Calculated properties

- KSrCl$_{3}$ (space group Pnma, #62), NSP calculation: r²SCAN+U calculated energy gap 6.06 eV